Simulation summary

compound	space group	method	remark	result
pyrochlore Lu2V2O7	#227	r2SCAN+U	-	M_tot 2.00 μB per formula unit
Sc2TeI2	#166	r2SCAN+rVV10	-	net moment 0.00 μB/formula unit
TlSe-type InGaSe2	I4/mcm	r2SCAN+rVV10	-	total magnetic moment 0.00 μB/formula unit
Ba2NiOsO6	#164	DFT (r2SCAN)	-	total magnetic moment per formula unit 4.0 Bohr magnetons
lead manganese tungstate	#225	hybrid DFT (HSE06)	other calculations of this phase find no net moment	net magnetic moment 5.0 μB/formula unit
ThOs2P2	Pnma	DFT (r2SCAN)	-	net magnetic moment 0.00 μB/formula unit
Co2Cu	P2/m	DFT (r2SCAN)	another spin order may be lower	total magnetic moment 3.66 μB per formula unit
Mo2NbVSe8	#25	r2SCAN+D3(BJ)	another spin order may be lower	net magnetic moment 1.39 μB/formula unit
α-cobalt(II) sulfate	-	hybrid DFT (HSE06)	other calculations of this phase find no net moment	magnetic moment per formula unit 3.0 μB
Be(OCN)2	P-4m2	r2SCAN+rVV10	-	total spin moment 0.00 μB/formula unit
CaNd8S9F8	Amm2	DFT (r2SCAN)	4f moments left out	magnetic moment per formula unit 0.00 μB
NbPt	#63	DFT-PBE	-	total spin moment 0.00 μB/formula unit
Sc3TlN	#221	DFT-PBE	-	magnetic moment 0.00 μB per formula unit
LiAlSi2C3	#36	DFT (r2SCAN)	-	magnetic moment 0.00 μB per formula unit
Y6CoCu5	#71	DFT (r2SCAN)	-	total magnetic moment 0.00 μB/formula unit
akimotoite (magnesium metasilicate)	#148	DFT-PBE	-	total spin moment 0.00 μB per formula unit
NdHfGeTaO8	C2	DFT (r2SCAN)	4f moments left out	total spin moment 0.00 μB per formula unit
SbTe	P-3m1	r2SCAN+D4	-	total spin moment 0.00 μB/formula unit
CeCr2B6	#71	DFT (r2SCAN)	-	magnetic moment 0.00 μB/formula unit
LiNiBi	F-43m	r2SCAN+rVV10	-	magnetic moment per formula unit 0.00 μB
CeCrB4	#55	DFT (r2SCAN)	-	magnetic moment per formula unit 0.00 μB
K3Si2F11	#139	DFT-PBE	-	magnetic moment per formula unit 0.00 μB
CrThI4Br2	#15	r2SCAN+U	the magnetic order is undecided	total spin moment 4.0 μB per formula unit
SrNi2Ge	#63	DFT (r2SCAN)	-	total magnetic moment 0.00 μB/formula unit
CsTlTeO3	P21/c	r2SCAN+rVV10	-	net moment per formula unit 0.00 μB
columbite-type magnesium metavanadate	-	r2SCAN+rVV10	-	total spin moment per formula unit 0.00 μB
InFeTiO5	#2	DFT (r2SCAN)	-	net magnetic moment 0.00 μB/formula unit
GeWO5	#2	r2SCAN+rVV10	-	M_tot 0.00 μB per formula unit
Ca2MnPt4Si3	#115	DFT (r2SCAN)	-	total spin moment per formula unit 0.00 μB
LaNbF7	P21	HSE06+D3	the magnetic order is undecided	magnetic moment 0.00 μB per formula unit
Cs2Bi2PaTe6	#12	r2SCAN+rVV10	-	net magnetic moment 0.00 μB/formula unit
Sr4MgV3O12	#139	r2SCAN+U	-	net magnetic moment 0.00 μB/formula unit